Q: What does r2SCAN0 give for AcP3O9 in C2221, no. 20?
A: The magnetic moment per atom is 0.0 Bohr magnetons per atom.

Q: What does r2SCAN+rVV10 give for Cd3PI3 in Pmm2, no. 25?
A: The dn_avg/dP is 32.70 10⁻³ per GPa, the highest photoelastic stress coefficient is 68.4 per TPa, the maximum acousto-optic figure of merit M2 for longitudinal waves is 94.32 10⁻¹⁵ s³/kg and the highest value of the Brillouin figure n⁷p²/(ρv) is 1126.7 10⁻⁹ m² s/kg.

Task: estimate the r²SCAN result for LuOF (lutetium oxyfluoride) in R-3m, no. 166.
Answer: calculated density 9.39 g/cm³, E_compound − E_competing phases 18 meV atom⁻¹ and crystal binding energy relative to isolated atoms 6.81 eV/atom

Task: estimate the PBEsol, harmonic result for TbAl2Ge2 in P-3m1, no. 164.
Answer: upper edge of the PBEsol phonon spectrum 315 cm^-1, PBEsol frequency of the most unstable phonon mode (negative, or 0 if no mode is unstable) 0 cm^-1, softest optical mode frequency at q = 0 in GGA-PBEsol (negative if unstable) 112 cm^-1, average Ge vibrational frequency (PBEsol) 165 cm^-1, PBEsol rms displacement of Ge along one axis at 298 K 0.087 Å and PBEsol rms displacement of Ge along one axis at 0 K 0.0419 Å

Q: What does r²SCAN give for Y2ScZrSb2 in P-4m2, no. 115?
A: The E_form is -1.0 eV/atom.

Q: What does HSE06 defect energies in mass action give for 4H-SiC, doped with 10^20 cm⁻³ Al, grown at 2200 °C with anion share 1 and 10^−1 bar of hydrogen, annealed at 1200 °C (remark: hydrogen from H2 or its compound with the anion, whichever gives it the lower chemical potential; in holes, at the solubility limit)?
A: The log10 of the maximum achievable doping in cm⁻³ is 19.38.

Q: What does r²SCAN give for α-Ta2C in P-3m1?
A: The electronic DOS in a window of about ±0.2 eV centered on the Fermi energy is 0.225 states/eV per atom and the mean carrier speed at the Fermi energy is 5.044 10⁵ m/s.

Task: estimate the HSE06@PBE result for niningerite (magnesium sulfide) (uniaxially strained by +3% along [110]).
Answer: theoretical smallest valence-to-conduction band gap at the same k-point 4.597 eV

Task: estimate the GGA-PBEsol result for ZrVGe2 in P4/mmm, no. 123.
Answer: wavenumber of the lowest-lying optical phonon at the Brillouin zone centre (negative if imaginary) 76.73 cm^-1

Q: What does HSE give for SrMg2As2 in I4/mmm, no. 139?
A: The theoretical lowest direct bandgap is 1.74 eV.

Task: estimate the r²SCAN result for RhIrP in F-43m.
Answer: volume per atom 14 Å3/atom

Q: What does r2SCAN+rVV10 give for MgBe2N2 in P-3m1, no. 164?
A: The magnetic moment per atom is 0.0 Bohr magnetons per atom.